Simulation summary

* amorphous Si2N2O, N on O's site, mean over sites, Fermi level at the valence band's top, against N2 molecules and O2 molecules: r2SCAN (remark: the same calculation in HSE06 failed its lab check in oxides; a learned potential made the glass) formation energy in charge state +1 4.93 eV, formation energy in charge state 0 4.87 eV, formation energy in charge state -1 5.73 eV